{"compound": "AuPS4", "space_group": "P-1, triclinic", "method": "HSE06 + SOC", "undoped conductivity over relaxation time (best conducting, 900 K) [×10¹⁸ per Ω m s]": 7.8e-05, "undoped conductivity over relaxation time (second, 900 K) [×10¹⁸ per Ω m s]": 4.4e-05, "undoped conductivity over relaxation time (third, 900 K) [×10¹⁸ per Ω m s]": 1.9e-05}
{"compound": "MoY2SiO8", "space_group": "I-4, tetragonal", "method": "r²SCAN", "refractive indices for light polarised (across c)": 2.102, "refractive indices for light polarised (along c)": 2.016}
{"compound": "Cu4Ni2Ca", "space_group": "I4/mmm, tetragonal", "method": "GGA-PBEsol", "bulk modulus [GPa]": 130}
{"compound": "cubic ZrMo2(110)/orthorhombic Ca2Ge(011) interface", "method": "r²SCAN+rVV10 with HSE06 band edges", "remark": "this method failed a lab check: a barrier's change between two metals on one substrate", "electron barrier [eV]": 0.56, "hole barrier [eV]": 0.13}
{"compound": "Rh4Mn3Hf", "space_group": "Im-3m, cubic", "method": "r²SCAN", "states at the Fermi level [per eV per atom]": 0.49}
{"compound": "Lu7Y8ScO32", "space_group": "Cm, monoclinic", "method": "HSE", "calculated band gap with spin-orbit coupling [eV]": 5.75}
{"compound": "Zn6AgTi", "space_group": "P4/mmm, tetragonal", "method": "r²SCAN", "hydrostatic bulk modulus [GPa]": 105}
{"compound": "Al3MgSr", "space_group": "I-4m2, tetragonal", "method": "r²SCAN", "elastic constant C33 [GPa]": 117.9, "elastic constant C44 [GPa]": 49.28, "Poisson's ratio (Hill average)": 0.186, "longitudinal speed of sound in a polycrystal [km/s]": 6.261, "transverse speed of sound in a polycrystal [km/s]": 3.888, "elastic Debye temperature [K]": 445.4}
{"compound": "Pb3Eu", "space_group": "Pm-3m, cubic", "method": "GGA-PBEsol", "phonon-limited resistivity at 300 K [μΩ cm]": 20}
{"compound": "Mg14NbSb", "space_group": "Amm2", "method": "r²SCAN", "field gradient Vzz (Nb) [×10²¹ V/m²]": 5.81, "field gradient's asymmetry (Nb)": 0.08, "quadrupole coupling size (Nb) [MHz]": 45.0, "highest NQR line (Nb) [MHz]": 7.49, "field gradient Vzz (Sb) [×10²¹ V/m²]": 9.40, "field gradient's asymmetry (Sb)": 0.25}
{"compound": "(001) AuCs2 surface", "space_group": "I4/mmm, tetragonal", "method": "r²SCAN+rVV10", "work function [eV]": 2.4}
{"compound": "CdMg2Te3", "space_group": "P42/mmc, tetragonal", "method": "r²SCAN", "bulk modulus [GPa]": 30}
{"compound": "tetragonal Si3Ge(112) [diamond structure (110)]/zinc-blende BeTe(110) junction", "method": "r²SCAN+rVV10 with HSE06 band edges", "remark": "not checked against measurements", "valence offset (film less substrate) [eV]": 0.57, "conduction offset (film less substrate) [eV]": -0.99}
{"compound": "AlTiNbO6", "space_group": "P42nm", "method": "r²SCAN", "electron mass (in the ab plane) [m_e]": 2.7, "electron mass (along c) [m_e]": 0.91}
{"compound": "hexagonal perovskite Nb4Ba5O15", "method": "Boltzmann equation in r²SCAN", "share of the lattice thermal conductivity that is tunnelling between modes at 300 K by the Boltzmann equation in r2SCAN [%]": 19.65, "ratio of the lattice thermal conductivity in r2SCAN at 300 K in the best direction to that in the worst": 1.4, "lattice thermal conductivity in r2SCAN at 300 K in the worst direction [W/(m K)]": 2.04, "mean width of the phonons, as a share of their frequency, in r2SCAN at 300 K [%]": 2.8, "mean lattice thermal conductivity at 300 K by the Boltzmann equation in r2SCAN [W/(m K)]": 2.63}
{"compound": "Ti2PbCaO6", "space_group": "Amm2, orthorhombic", "method": "HSE", "bulk modulus in HSE06 [GPa]": 88, "shear modulus in HSE06 [GPa]": 52, "Young's modulus in HSE06 [GPa]": 131}
{"compound": "Ni3Sb2Te2", "space_group": "Cm, monoclinic", "method": "r²SCAN", "elastic constant (C11) [GPa]": 131, "elastic constant (C12) [GPa]": 50.7, "elastic constant (C13) [GPa]": 48.0, "elastic constant (C22) [GPa]": 165, "elastic constant (C23) [GPa]": 64.7, "elastic constant (C33) [GPa]": 136}
{"compound": "montroseite VO2H", "method": "r²SCAN+U shifted to the HSE06 gap", "calculated onset above band gap [eV]": 0.01, "onset of direct absorption at 10 per μm [eV]": 2.65, "direct absorption at 589 nm [per μm]": 0.00, "efficiency of an ideal solar cell 0.5 μm thick by direct absorption [%]": 13.5}
{"compound": "monoclinic Ta2Se3(10-1)/cubic SrO(100) interface", "method": "r²SCAN+rVV10 with HSE06 band edges", "remark": "this method failed a lab check: a barrier's change between two metals on one substrate", "electron barrier [eV]": 3.79, "hole barrier [eV]": 0.986}
{"compound": "ScInAl2N4", "space_group": "P2/m", "method": "r²SCAN", "formation energy [eV per atom]": -1.2}
{"compound": "BaSnO2", "space_group": "P21/c", "method": "HSE", "calculated least direct gap [eV]": 2.25, "calculated band gap with spin-orbit coupling [eV]": 2.25, "density [g/cm³]": 6.04, "energy above competing phases [meV/atom]": 87}
{"compound": "3R-MoSe2", "space_group": "R3m", "system": "electrons", "method": "r²SCAN + SOC", "remark": "The undoped crystal's own electrons and holes change the coefficient by 10 μV/K or more up to 10¹⁸ per cm³ at 900 K, and the second set's often at heavier doping and lower temperature too. Those values hang on the gap, and on giving electrons and holes the same relaxation time. r2SCAN usually makes a gap too narrow. HSE06 gives these bands a gap of 1.37 eV", "highest power factor over relaxation time (300 K) [×10¹⁰ W/(m K² s)]": 30, "highest power factor over relaxation time (600 K) [×10¹⁰ W/(m K² s)]": 73, "highest power factor over relaxation time (900 K) [×10¹⁰ W/(m K² s)]": 100}
{"compound": "Fe2LaC2", "space_group": "I4/mmm, tetragonal", "system": "biaxially strained by +1.5% in the (001) plane", "method": "HSE", "density of states within about 0.2 eV of the Fermi level [states/eV per atom]": 0.310, "energy relative to the unstrained cell [meV/atom]": 7.020, "mean in-plane stress, positive in tension [GPa]": 6.268}
{"compound": "rhombohedral Pd20Te7(11-20) with a fcc Cu(100) overlayer", "method": "r²SCAN+rVV10", "work of separation [J/m²]": 2.80, "shortest distance across [Å]": 2.51, "contact potential [eV]": -0.297}
{"compound": "ScNiZn4", "space_group": "P-6m2", "system": "on the lattice of YNiZn4", "method": "LDA", "density of states within about 0.2 eV of the Fermi level [states/eV per atom]": 0.552}
{"compound": "MgCd3Te4", "space_group": "P-43m", "method": "r²SCAN+rVV10", "lattice thermal conductivity along a at 300 K by the Boltzmann equation in r2SCAN [W/(m K)]": 4.19, "lattice thermal conductivity along b at 300 K by the Boltzmann equation in r2SCAN [W/(m K)]": 4.19, "lattice thermal conductivity along c at 300 K by the Boltzmann equation in r2SCAN [W/(m K)]": 4.19, "free path beyond which half of the heat is carried at 300 K by the Boltzmann equation in r2SCAN [nm]": 129.5, "mean lattice thermal conductivity with one isotope of each element at 300 K by the Boltzmann equation in r2SCAN [W/(m K)]": 4.24, "share of the heat-carrying phonons' scattering that is by four-phonon collisions at 300 K by the Boltzmann equation in r2SCAN [%]": 30.0}
{"compound": "defect chalcopyrite Ga2MnSe4", "method": "r²SCAN + SOC", "magnetic anisotropy constant [MJ/m³]": 0.040, "magnetic anisotropy energy [meV per magnetic atom]": 0.045}
{"compound": "PbZnF6", "space_group": "R-3, rhombohedral", "system": "+1% [1-100] uniaxial strain", "method": "r²SCAN", "lowest optical phonon at the zone centre (negative if imaginary) [cm⁻¹]": 117.9}
{"compound": "FeSrLiF6", "space_group": "P21/c, monoclinic", "method": "r²SCAN+U", "highest phonon frequency [cm-1]": 602, "highest longitudinal phonon frequency at gamma [cm-1]": 602, "mean phonon frequency [cm-1]": 271, "Debye temperature of the mean phonon frequency [K]": 519, "widest phonon gap [cm-1]": 8, "zero point energy [meV/atom]": 50.3}
{"compound": "SnZn3Rh4", "space_group": "P4/mmm, tetragonal", "method": "r²SCAN", "states at Fermi level with spin-orbit coupling [per eV per atom]": 0.30}
{"compound": "alpha-cristobalite AlPO4", "method": "r²SCAN", "bulk over shear modulus": 0.40, "longitudinal sound speed [km/s]": 4.82, "transverse sound speed [km/s]": 3.66, "mean sound speed [km/s]": 3.92, "Debye temperature [K]": 477, "minimum lattice thermal conductivity [W/(m K)]": 1.1, "lab value": "AlPO4 (α-quartz type, P3121): longitudinal speed of sound 5.29 km/s (298 K, Hill average from single-crystal constants, ultrasonic pulse), transverse speed of sound 3.55 km/s (298 K, Hill average from single-crystal constants, ultrasonic pulse), Debye temperature 492.5 K (298 K, from elastic constants, ultrasonic pulse)"}
{"compound": "NiAs-type TiS", "system": "-1.2% [1-100] uniaxial strain", "method": "HSE", "lowest optical phonon at the zone centre (negative if imaginary) [cm⁻¹]": 257.0}